{"formula": "CuMn3Ge4O12", "sg": "Immm, No. 71", "xc": "DFT (r2SCAN)", "total spin moment per formula unit [μB]": 4.0}
{"formula": "SrLaMnNbO6", "sg": "Pc, No. 7", "xc": "r2SCAN+U", "total spin moment per formula unit [μB]": 0.00}
{"formula": "Li8Ta7WO24", "sg": "P1", "xc": "DFT (r2SCAN)", "remark": "the magnetic order is undecided", "total spin moment per formula unit [μB]": 1.00}
{"formula": "VTaTe4", "sg": "P2/m, No. 10", "xc": "DFT (LDA)", "remark": "other calculations of this phase find no net moment", "total spin moment per formula unit [μB]": 0.90}
{"formula": "CdC4HO4N3·2H2O", "sg": "P21/c, No. 14", "xc": "r2SCAN+rVV10", "total spin moment per formula unit [μB]": 0.00}
{"formula": "CePdBi", "sg": "P63/mmc", "xc": "hybrid DFT (HSE06)", "total spin moment per formula unit [μB]": 1.03}
{"formula": "Ir4Co4Si3Ge", "sg": "Pm", "xc": "DFT-PBEsol", "remark": "another spin order may be lower", "total spin moment per formula unit [μB]": 1.50}
{"formula": "Ba8CoNb7O28", "sg": "Cm, No. 8", "xc": "HSEsol", "remark": "the magnetic order is undecided", "total spin moment per formula unit [μB]": 4.00}
{"formula": "Li3AlGeO5", "sg": "Pna21, No. 33", "xc": "r2SCAN+rVV10", "total spin moment per formula unit [μB]": 0.00}
{"formula": "MnNi5As", "sg": "P4/mmm, No. 123", "xc": "r2SCAN+rVV10", "total spin moment per formula unit [μB]": 4.90}
{"formula": "PbCuP2O7", "sg": "P21/c", "xc": "r2SCAN+U", "total spin moment per formula unit [μB]": 0.00}
{"formula": "Li4Zn27TeO32", "sg": "P-4, No. 81", "xc": "DFT (r2SCAN)", "total spin moment per formula unit [μB]": 0.00}
{"formula": "Sc2V3InO9", "sg": "P63cm, No. 185", "xc": "PBE+U", "total spin moment per formula unit [μB]": 0.00}
{"formula": "HfV3O8", "sg": "Immm, No. 71", "xc": "hybrid DFT (HSE06)", "remark": "another spin order may be lower", "total spin moment per formula unit [μB]": 3.0}
{"formula": "barium metatantalate (BaTa2O6)", "sg": "P-31m, No. 162", "xc": "HSEsol", "total spin moment per formula unit [μB]": 0.00}
{"formula": "stibioclaudetite (SbAsO3)", "sg": "P21/c, No. 14", "xc": "r2SCAN+rVV10", "total spin moment per formula unit [μB]": 0.00}
{"formula": "CoNi3Cu10", "sg": "C2, No. 5", "xc": "DFT-PBEsol", "remark": "another spin order may be lower", "total spin moment per formula unit [μB]": 1.67}
{"formula": "ZnVO3", "sg": "Cmcm, No. 63", "xc": "DD-PBE0", "total spin moment per formula unit [μB]": 1.0}
{"formula": "RaLaFeO4", "sg": "I4mm, No. 107", "xc": "r2SCAN+U", "total spin moment per formula unit [μB]": 0.00}
{"formula": "Ac3SiS2", "sg": "Pmma, No. 51", "xc": "DFT (r2SCAN)", "total spin moment per formula unit [μB]": 0.00}
{"formula": "YThRu2", "sg": "Amm2, No. 38", "xc": "DFT (r2SCAN)", "remark": "the magnetic order is undecided", "total spin moment per formula unit [μB]": 0.25}
{"formula": "Nb2CoIr3", "sg": "R-3m, No. 166", "xc": "DFT (LDA)", "total spin moment per formula unit [μB]": 0.00}
{"formula": "Cs2Pd3Se4", "sg": "R-3m, No. 166", "xc": "DFT (r2SCAN)", "total spin moment per formula unit [μB]": 0.00}
{"formula": "Ni3PdGe4", "sg": "P21/m, No. 11", "xc": "DFT (r2SCAN)", "total spin moment per formula unit [μB]": 0.00}
{"formula": "KEuPSe4", "sg": "P21/m", "xc": "optB88-vdW", "total spin moment per formula unit [μB]": 6.92}
{"formula": "MnCu3", "sg": "Pm-3m, No. 221", "xc": "DFT (r2SCAN)", "total spin moment per formula unit [μB]": 0.00}
{"formula": "YWO4", "sg": "Cmmm, No. 65", "xc": "r2SCAN+U", "total spin moment per formula unit [μB]": 0.00}
{"formula": "Mn2Al3Si3O11(OH)3", "sg": "P21/m, No. 11", "xc": "DFT-PBE", "remark": "in its own antiferromagnetic order", "total spin moment per formula unit [μB]": 0.00}
{"formula": "YMg2Ir3", "sg": "P-3m1, No. 164", "xc": "DFT (r2SCAN)", "total spin moment per formula unit [μB]": 0.00}
{"formula": "MoFe3", "sg": "Pm-3m, No. 221", "xc": "DFT (r2SCAN)", "remark": "doubtful; another spin order may be lower", "total spin moment per formula unit [μB]": 3.95}
{"formula": "Re2FeCoSi2", "sg": "Ama2", "xc": "DFT (r2SCAN)", "total spin moment per formula unit [μB]": 0.00}
{"formula": "TaTiCo6", "sg": "I4mm, No. 107", "xc": "DFT-PBEsol", "remark": "another spin order may be lower", "total spin moment per formula unit [μB]": 3.45}